Computed values

compound  symmetry  case  functional  μ$_e$ (AMSET, 600 K) [cm²/(V s)]  μ$_e$ (AMSET, 600 K, second-best axis) [cm²/(V s)]  polar optical phonon (POP) fraction of intrinsic electron scattering at 600 K [%]  intrinsic electron–polar-phonon scattering rate at 600 K [per ps]  AMSET-calculated mobility at 600 K for an electron concentration of 10¹⁹ cm⁻³ [cm²/(V s)]  electrical conductivity at an electron concentration of 10¹⁹ cm⁻³ and 600 K (AMSET) [S/cm]
KTlIn2Se4  I422  temperature: 600, bands: hse06, carriers: electrons, doping: 19  AMSET without the carriers' screening of phonons (r2SCAN's bands fitted to HSE06's, with spin-orbit coupling)  11  8  97  347.1  10  16